Compound; Symmetry; Theory; Remark; Result
Rb2SnGeO3; P213, No. 198; r2SCAN; -; net magnetic moment 0.00 μB per formula unit
NaAg2PO4; I-42m, No. 121; HSE06; -; net moment per formula unit 0.00 μB
Cr3Co; Pm-3n, No. 223; MS0; -; net magnetic moment 2.15 μB per formula unit
La3Ni; Pnma, No. 62; B3LYP; -; total magnetic moment 0.00 μB per formula unit
Mn2Se3; R-3, No. 148; PBEsol; -; magnetic moment 5.51 μB/formula unit
Sc2O2(SO3); P21/c, No. 14; r2SCAN; -; total spin moment 0.00 μB/formula unit
Cr2BeB2; P4/mbm, No. 127; r2SCAN; -; total magnetic moment 2.0 μB per formula unit
V5TcNi2; P-4m2; r2SCAN; -; net moment m per formula unit 2.05 μ_B
RhCo; P-6m2, No. 187; r2SCAN; -; total spin moment 2.20 μB per formula unit
LiAg2I3; Cmme, No. 67; r2SCAN+rVV10; -; total magnetic moment 0.00 μB/formula unit
SmBiMoO5; P-1, No. 2; r2SCAN+rVV10; 4f moments left out; total moment μ_tot 0.09 μB per formula unit
V3S4Se2; P3m1; rVV10; other calculations of this phase find no net moment; net moment m per formula unit 2.18 μ_B
Y4Fe4B3C; I4mm, No. 107; r2SCAN; another spin order may be lower; total moment μ_tot 6.17 μB per formula unit
VFe2Pd4Pt2; C2/m, No. 12; PBEsol; "doubtful; another spin order may be lower"; net moment 5.53 μB/formula unit
CaFeSb2O6; R3, No. 146; vdW-DF-C09; another spin order may be lower; magnetic moment 4.0 μB/formula unit
ZrMoGa4; C2/m; r2SCAN; -; magnetic moment per formula unit 0.00 μB
UPd2Ge2; I4/mmm; HSE06; not the ground state; magnetic moment 3.07 μB per formula unit
FeCoPtAu5; Pmm2, No. 25; HSE06; another spin order may be lower; net moment 5.83 μB/formula unit
NaMg6InS8; Fm-3m, No. 225; r2SCAN; -; net moment m per formula unit 0.00 μ_B
SrNi3As; P4/nmm, No. 129; PBE; -; net moment per formula unit 0.00 μB
Zr3VSe8; R-3m, No. 166; LDA; another spin order may be lower; net magnetic moment 1.11 μB per formula unit
Cu2CoSnS4; I-42m; r2SCAN; -; total magnetic moment 0.00 μB/formula unit
Zn4V2O9; P21; HSE06; -; total spin moment per formula unit 0.00 μB
CsPuCO5; P63/mmc, No. 194; mBEEF; other calculations of this phase find no net moment; net magnetic moment 3.00 μB/formula unit